DFT results

Formula & Space group & Case & Functional & Remark & Result \\
\hline
monoclinic Fe₃Co₃Rh₂ & Cm & - & DFT-r2SCAN & - & cell volume per atom 12 Å3/atom \\
orthorhombic CuCo₂Sn₂ & Pmma & +0.8% biaxial strain in the (100) plane & PBEsol+DMFT & - & max. long-lived d moment (PM state) 0.279 μB; largest instantaneous d-electron local moment 1.382 μB; quasiparticle mass enhancement 1/Z 1.482 \\
C12H6N2O2S2 & P21/c & at 4 GPa & HSE06+D3(BJ) & doubtful & electron effective mass m* 1.67 m_0 \\
hexagonal KPt₆AgB₂ & P6/mmm & - & DFT-r2SCAN & - & unscreened intraband plasma energy 5.74 eV; smallest principal Drude plasma energy ħω_p 5.05 eV; ħω of the lowest plasmon 16.71 eV; negative of the ratio of the real to the imaginary part of the permittivity at 633 nm 0.64; absorptance averaged over the solar spectrum in the opaque limit 34 %; T_vis of a 10 nm film 28 % \\
tetragonal Sr₄Zr₃O₁₀ & I4/mmm & - & SCAN & - & electron effective mass m* 0.53 m_0 \\
kyawthuite (BiSbO₄) & - & gap: G0W0 & MPB, on r²SCAN+rVV10 with the gap of G0W0 from r²SCAN & - & short-wavelength limit of anomalous group-velocity dispersion in a waveguide 574 nm \\
tetragonal PbF₄ & I4₁/amd & - & EV93 & - & orientationally averaged electronic relative permittivity ε_r,∞ 3.113; long-wavelength refractive index n_∞ averaged over polarisation directions 1.764 \\
trigonal H₈TiN₂F₆ & P3̄m1 & at 2 GPa & rev-vdW-DF2 & - & median of the energy distribution of optical transitions 10.60 eV \\
Nb2RuIrO8 & Imm2 & - & AM05 & - & DOS near E_F (about ±0.4 eV) 0.336 states/eV per atom; spin polarization ratio near the Fermi energy -16.90 %; maximum site-projected spin moment 0.384 μB \\
monoclinic Au₄SnSb₂ & C2/c & - & DFT-r2SCAN & - & per-atom electron population of the occupied Sb(5s) states 1.8; centre of gravity of the occupied Sb 5s states with respect to the Fermi energy -9.40 eV; per-atom electron population of the occupied Sb(5p) states 3.3; centre of gravity of the occupied Sb 5p states with respect to the Fermi energy -3.61 eV \\
hexagonal SrRh₃Sn₂ & P6/mmm & - & DFT-r2SCAN & - & electric field gradient (EFG) V_zz at tin nuclei -14.9 ×10²¹ V/m²; Sn quadrupolar asymmetry parameter η_Q 0.00 \\
AgAsO3 & C2/m & - & DFT-PBEsol & doubtful: the gap is so narrow that the bands may be inverted & electron effective mass m* 0.21 m_0 \\
MgO & - & H migration by the interstitial mechanism, rock-salt, charge +1 & DFT-HSE06 & this method missed its lab check & migration energy barrier for 3D percolation 0.36 eV \\
theta-MnN & I4/mmm & +3% uniaxial strain along [110], other dimensions held & DFT-HSE06 & - & calculated electronic band gap 0.0 eV \\
Hf5TiC5 & C2/m & interstitial C & DFT-r2SCAN & - & interstitial carbon binding energy 2.82 eV; volume change on inserting one C atom 1.4 Å3; C-induced change in net cell magnetic moment (one atom added) 0.00 μB \\
francisite-type BiCu₃O₂(SeO₃)₂I & - & at 300 K & r²SCAN+rVV10 & - & median speed of heat-carrying phonons along the highest-κ direction 1.6 km s⁻¹; median lifetime of heat-carrying phonons along the direction of highest thermal conductivity 11 ps \\
TlSnVI6 & P312 & - & r²SCAN+U+rVV10 & - & per-atom electron population of the occupied V(3d) states 3.7; V 3d-band center vs. VBM (occupied states) -1.18 eV; per-atom electron population of the occupied I(5p) states 5.3; I 5p-band center vs. VBM (occupied states) -2.22 eV \\
orthorhombic Mn₂CoB₂ & Cmmm & - & PET-OMat-S (machine-learned potential) & - & bulk elastic modulus 212 GPa \\
tetragonal Nb₄Ru₅Al & P4/mmm & - & DFT-r2SCAN & - & magnetic moment per atom 0.1 μB/atom \\
LiF(100) [Fm3̄m]/KCl(100) [Fm3̄m] interface & - & - & r²SCAN+rVV10 with HSE06 band edges & - & VBM of the film relative to the substrate -1.88 eV; CBM of the film relative to the substrate 3.38 eV \\
SrCd2As2 & P-3m1 & - & DD-RSH-CAM with spin-orbit coupling & - & calculated DD-RSH-CAM minimum direct gap minus fundamental gap 0.00 eV \\
rhombohedral Ca₂Pd₃Cu & R3̄m & - & DFT-r2SCAN & - & hyperbolic bandwidth 0.00 eV; mean imaginary part of the interband dielectric function from 800 to 2500 nm 30 \\
trigonal SbS & P3̄m1 & - & r²SCAN+rVV10 & - & perceptual lightness L* 77; a* value -3; b* value -4; colour coordinate C* (CIELAB) 4 \\
tetragonal La₂CoNi₃Ge₄ & P4̄m2 & - & DFT-r2SCAN & - & average net Bader charge per La atom 1.54 e; average net Bader charge per Co atom -0.15 e; average net Bader charge per Ni atom -0.45 e; average net Bader charge per Ge atom -0.40 e \\